| Formula | Symmetry | Case | experiment | Theory | Remark | Result |
|---|---|---|---|---|---|---|
| tetragonal PtCo | P4/nmm | - | PtCo (phase not stated): Young's modulus 196.13 GPa (tempered after quenching, partly ordered); PtCo (phase not stated): density 15.7 g/cm³ (X-ray density) | r2SCAN meta-GGA | - | shear modulus of elasticity 92.1 GPa; Young modulus 245 GPa; transverse contraction ratio 0.33; crystal density 16 g/cc; bulk modulus B 240 GPa; universal elastic anisotropy (A_U) 0.84 |
| antifluorite K2Se | Fm-3m | - | - | r²SCAN+rVV10 | - | electron effective mass for density of states calculations 0.34 mₑ; conduction-band effective DOS at 300 K 4.9e+18 cm^-3; splitting between the lowest and second-lowest conduction bands 3.17 eV; m_h 18 mₑ; hole density-of-states effective mass 39 mₑ; hole effective density of states (Nv) at 300 K 6.2e+21 cm^-3 |
| orthorhombic RuNb2Zr | Immm | - | - | r2SCAN meta-GGA | - | unscreened intraband plasma energy 5.67 eV; lowest of the three principal unscreened plasma energies 4.60 eV; lowest bulk plasmon energy 10.67 eV; plasmonic FOM (−Re ε/Im ε) at 633 nm 0.01; α_s (opaque sample) 37 %; visible light transmittance of a 10 nm film 13 % |
| Zn4S3Se | Amm2 | - | - | DFT-LDA | doubtful: it includes the strain energy of another functional's geometry | formation energy -0.55 eV atom⁻¹ |
| Li3AgU2Te6 | C2/m | - | - | r²SCAN+rVV10 | - | ΔE_hull 59 meV per atom; atomization energy per atom 3.84 eV atom⁻¹; crystal density 6.78 g/cc; spin-orbit-corrected formation energy per atom -0.912 eV atom⁻¹ |
| c-BN | - | - | - | DD-r²SCANH | - | offset of the lowest direct gap above the band gap computed with DD-r²SCANH 4.89 eV |
| AgInTeS | Cc | - | - | r²SCAN+rVV10 | - | B_0 50 GPa |
| Cs3SrBiZrTe3 | P-1 | - | - | HSE06 hybrid DFT | - | theoretical minimum direct band gap 1.91 eV |
| trigonal Pt2RhYSi2 | P-3m1 | - | - | r2SCAN meta-GGA | - | CIELAB lightness 79; a* value 3; CIELAB yellow-blue coordinate b* 10; chroma (C*_ab) 10 |
| VIr3 on CdZnTe2(110) | - | - | - | r²SCAN with HSE06 band edges | this method failed its lab check | Schottky barrier Φ_n 0.52 eV; Schottky barrier Φ_p 0.96 eV |
| tetragonal Zn4CdSTe4 | I-4 | - | - | PBE0-1/3 | without LO-TO splitting | maximum zone-center phonon frequency (no LO-TO splitting) 280 cm-1 |
| orthorhombic InKS (001) | Cmcm | 6.0 Å thick film | - | DFT-LDA | - | surface electron affinity 2.60 eV |